Simulation summary

r2SCAN+rVV10 shifted to the HSE06 gap predicts that rhombohedral Tl₂SrInI₆ in R3 has a computed E_onset − Eg of 0.12 eV, an absorption threshold for vertical transitions at α = 10 μm⁻¹ of 0.75 eV, a direct contribution to the absorption coefficient at 589 nm of 6.3 per μm and a photovoltaic efficiency limit of a 0.5 μm film from direct optical transitions of 6.0 %.
r2SCAN+rVV10 shifted to the HSE06 gap predicts that orthorhombic CsRb₂AlBi₂ in Ibam has a computed E_onset − Eg of 0.34 eV, an absorption threshold for vertical transitions at α = 10 μm⁻¹ of 1.65 eV, a direct contribution to the absorption coefficient at 589 nm of 16 per μm and a photovoltaic efficiency limit of a 0.5 μm film from direct optical transitions of 14.6 %.